First-principles data

Formula, Space group, Functional, Unit-cell volume [Å³], Number of atoms in the cell
trigonal NbS2, P-3m1, rev-vdW-DF2, 57.38, 3